We ran DFT-HSE06 on orthorhombic CdMg$_{2}$SeS$_{2}$ in Cmc2$_{1}$ and found that its unit cell volume is 592.6 Å³ and its number of atoms in the cell is 24.
When hexagonal CuRbTe in P-6m2 is calculated with DFT-r2SCAN, the unit cell volume is 93.05 Å³ and the number of atoms in the cell is 3.
We ran DFT-PBEsol on C16 FeZr$_{2}$ and found that its unit cell volume is 215.5 Å³ and its number of atoms in the cell is 12.
We ran HSE12s on monoclinic MoTaTi$_{6}$Ge$_{4}$ in C2/m and found that its unit cell volume is 374.5 Å³ and its number of atoms in the cell is 24.
We ran r²SCAN+rVV10 on hexagonal Bi$_{2}$AuBa$_{2}$Li in P-6m2 and found that its unit cell volume is 195.1 Å³, its number of formula units Z is 1 and its volume per atom is 32.52 Å³.
We ran DFT-r2SCAN on rhombohedral Ta$_{4}$EuC$_{4}$N in R3m and found that its unit cell volume (hexagonal axes) is 357.3 Å³ and its number of formula units Z is 3.
When tetragonal TiBaO$_{2}$S in P4/mmm is calculated with MACE-MPA-0 (machine-learned potential), the unit cell volume is 82.04 Å³ and the number of formula units Z is 1.
When hexagonal Y$_{2}$NS in P6$_{3}$/mmc is calculated with DFT-r2SCAN, the unit cell volume (Z = 2) is 142.9 Å³.
When CuPt-ordered AlInP$_{2}$ is calculated with GFN1-xTB (tight binding), the unit cell volume (hexagonal axes) is 285.5 Å³ and the number of formula units Z is 3.
When triclinic Ga$_{2}$MgSeSTe$_{2}$ in P1 is calculated with MACE-MPA-0 (machine-learned potential), the unit cell volume (Z = 1) is 203.8 Å³ and the volume per atom is 29.11 Å³.
When WNbTe5 in P2_1/m, no. 11 is calculated with r²SCAN+rVV10, the unit cell volume is 386.3 Å³ and the number of formula units Z is 2.
We ran PET-OMat-S (machine-learned potential) on monoclinic SnCdAg$_{2}$STe$_{3}$ in Cm and found that its unit cell volume (Z = 2) is 514.7 Å³.
When tetragonal MnKRbF$_{4}$ in I4mm is calculated with SevenNet-0+D3(BJ) (machine-learned potential), the unit cell volume is 245.7 Å³ and the number of formula units Z is 2.
We ran DFT-r2SCAN on rhombohedral GaTe in R3m and found that its unit cell volume (hexagonal axes, Z = 6) is 382.3 Å³.
When orthorhombic Ni$_{4}$GdSi in Cmmm is calculated with DFT-r2SCAN, the unit cell volume is 161.2 Å³ and the number of formula units Z is 2.
When IrNi3GeSi3 in Pm is calculated with SevenNet-0 (machine-learned potential), the unit cell volume (8 atoms) is 105.2 Å³ and the volume per atom is 13.15 Å³.